hexagonal WNbS4 (P-6m2, #187) / r2SCAN+rVV10 / cell volume: 113.2 Å³ / number of atoms in the cell: 6
monoclinic Mo3Al4Ge2 (C2, #5) / r2SCAN / cell volume (18 atoms): 270.4 Å³
monoclinic PbTa2N2Cl6 (C2/m, #12) / r2SCAN+rVV10 / cell volume: 481.4 Å³ / number of atoms in the cell: 22 / volume per atom: 21.88 Å³
theta-alumina / PET-OMAD-S (machine-learned potential) / cell volume: 188.7 Å³ / number of atoms in the cell: 20